Task: estimate the r²SCAN+rVV10 result for K12PaO7 (R-3).
Answer: mean atoms-in-molecules (AIM) charge on K 0.59 e, mean atoms-in-molecules (AIM) charge on Pa 2.82 e and mean atoms-in-molecules (AIM) charge on O -1.42 e

Q: What does r²SCAN+rVV10 give for KAg2Sb2 (C2/m)?
A: The mean atoms-in-molecules (AIM) charge on K is 0.77 e, the mean atoms-in-molecules (AIM) charge on Ag is -0.12 e and the mean atoms-in-molecules (AIM) charge on Sb is -0.27 e.

Q: What does r²SCAN+rVV10 give for Na2Sb5O3(SCN)2F9 (P-1)?
A: The mean atoms-in-molecules (AIM) charge on Na is 0.92 e, the mean atoms-in-molecules (AIM) charge on Sb is 2.10 e, the mean atoms-in-molecules (AIM) charge on C is 0.48 e, the mean atoms-in-molecules (AIM) charge on O is -1.29 e, the mean atoms-in-molecules (AIM) charge on N is -1.46 e and the mean atoms-in-molecules (AIM) charge on S is 0.24 e.

Task: estimate the r²SCAN result for NiCo2Se4 (Fd-3m).
Answer: mean atoms-in-molecules (AIM) charge on Ni 0.36 e, mean atoms-in-molecules (AIM) charge on Co 0.54 e and mean atoms-in-molecules (AIM) charge on Se -0.36 e

Q: What does r²SCAN give for La4Au2N (I4/mmm)?
A: The mean atoms-in-molecules (AIM) charge on La is 1.44 e, the mean atoms-in-molecules (AIM) charge on Au is -1.97 e and the mean atoms-in-molecules (AIM) charge on N is -1.82 e.

Task: estimate the r²SCAN result for Cu5ZnAl2 (P4/mmm).
Answer: mean atoms-in-molecules (AIM) charge on Cu -0.64 e, mean atoms-in-molecules (AIM) charge on Zn 0.08 e and mean atoms-in-molecules (AIM) charge on Al 1.56 e

Task: estimate the r²SCAN result for CaPdAs2 (Cmcm).
Answer: mean atoms-in-molecules (AIM) charge on Ca 1.44 e, mean atoms-in-molecules (AIM) charge on Pd -0.36 e and mean atoms-in-molecules (AIM) charge on As -0.54 e

Q: What does r²SCAN give for CaLa5N6 (C2/m)?
A: The mean atoms-in-molecules (AIM) charge on Ca is 1.47 e, the mean atoms-in-molecules (AIM) charge on La is 1.81 e and the mean atoms-in-molecules (AIM) charge on N is -1.76 e.

Task: estimate the r²SCAN+rVV10 result for C12H17IO3 (P2_1).
Answer: mean atoms-in-molecules (AIM) charge on C 0.20 e, mean atoms-in-molecules (AIM) charge on H 0.07 e, mean atoms-in-molecules (AIM) charge on O -1.19 e and mean atoms-in-molecules (AIM) charge on I -0.07 e

Q: What does r²SCAN give for NaAgPdF6 (P-31c)?
A: The mean atoms-in-molecules (AIM) charge on Na is 0.91 e, the mean atoms-in-molecules (AIM) charge on Ag is 0.98 e, the mean atoms-in-molecules (AIM) charge on Pd is 1.82 e and the mean atoms-in-molecules (AIM) charge on F is -0.62 e.

Q: What does r²SCAN give for Pt3Ga5Si (C2/c)?
A: The mean atoms-in-molecules (AIM) charge on Pt is -1.49 e, the mean atoms-in-molecules (AIM) charge on Ga is 0.71 e and the mean atoms-in-molecules (AIM) charge on Si is 0.95 e.

Task: estimate the r²SCAN result for Ag5Zn2Al4 (C2/m).
Answer: mean atoms-in-molecules (AIM) charge on Ag -0.67 e, mean atoms-in-molecules (AIM) charge on Zn -0.12 e and mean atoms-in-molecules (AIM) charge on Al 0.90 e

Task: estimate the r²SCAN result for Ta4Nb2Au3C3 (C2/c).
Answer: mean atoms-in-molecules (AIM) charge on Ta 1.59 e, mean atoms-in-molecules (AIM) charge on Nb 1.47 e, mean atoms-in-molecules (AIM) charge on Au -1.07 e and mean atoms-in-molecules (AIM) charge on C -2.02 e

Task: estimate the r²SCAN result for Ra2B2O5 (P-1).
Answer: mean atoms-in-molecules (AIM) charge on Ra 1.67 e, mean atoms-in-molecules (AIM) charge on B 2.39 e and mean atoms-in-molecules (AIM) charge on O -1.63 e

Task: estimate the r²SCAN+rVV10 result for W2MoSe6 (P-6m2).
Answer: mean atoms-in-molecules (AIM) charge on W 1.17 e, mean atoms-in-molecules (AIM) charge on Mo 1.06 e and mean atoms-in-molecules (AIM) charge on Se -0.57 e

Q: What does r²SCAN+rVV10 give for BiPd2Te2 (P6_3/mmc)?
A: The mean atoms-in-molecules (AIM) charge on Bi is 0.59 e, the mean atoms-in-molecules (AIM) charge on Pd is -0.31 e and the mean atoms-in-molecules (AIM) charge on Te is 0.02 e.

Q: What does r²SCAN give for NbFe4Al (F-43m)?
A: The mean atoms-in-molecules (AIM) charge on Nb is 0.90 e, the mean atoms-in-molecules (AIM) charge on Fe is -0.47 e and the mean atoms-in-molecules (AIM) charge on Al is 1.00 e.

Task: estimate the r²SCAN+U result for K2CuF4 (I4/mmm).
Answer: mean atoms-in-molecules (AIM) charge on K 0.89 e, mean atoms-in-molecules (AIM) charge on Cu 1.43 e and mean atoms-in-molecules (AIM) charge on F -0.80 e

Q: What does r²SCAN give for Sr2NBr (R-3m)?
A: The mean atoms-in-molecules (AIM) charge on Sr is 1.43 e, the mean atoms-in-molecules (AIM) charge on N is -2.02 e and the mean atoms-in-molecules (AIM) charge on Br is -0.85 e.

Q: What does r²SCAN give for LaPd4P2 (P4_2/mnm)?
A: The mean atoms-in-molecules (AIM) charge on La is 1.64 e, the mean atoms-in-molecules (AIM) charge on Pd is -0.17 e and the mean atoms-in-molecules (AIM) charge on P is -0.49 e.

Task: estimate the r²SCAN+U result for Tl2MnPuCl8 (P-1).
Answer: mean atoms-in-molecules (AIM) charge on Tl 0.80 e, mean atoms-in-molecules (AIM) charge on Mn 1.46 e, mean atoms-in-molecules (AIM) charge on Pu 2.29 e and mean atoms-in-molecules (AIM) charge on Cl -0.67 e

Q: What does r²SCAN give for SmRh2B2C (I4/mmm)?
A: The mean atoms-in-molecules (AIM) charge on Sm is 1.79 e, the mean atoms-in-molecules (AIM) charge on Rh is -0.48 e, the mean atoms-in-molecules (AIM) charge on B is 0.76 e and the mean atoms-in-molecules (AIM) charge on C is -2.36 e.

Q: What does r²SCAN give for SrLaGe4 (I-4m2)?
A: The mean atoms-in-molecules (AIM) charge on Sr is 1.38 e, the mean atoms-in-molecules (AIM) charge on La is 1.49 e and the mean atoms-in-molecules (AIM) charge on Ge is -0.72 e.

Task: estimate the r²SCAN+rVV10 result for In2SeS2 (P-3m1).
Answer: mean atoms-in-molecules (AIM) charge on In 1.35 e, mean atoms-in-molecules (AIM) charge on Se -0.97 e and mean atoms-in-molecules (AIM) charge on S -0.87 e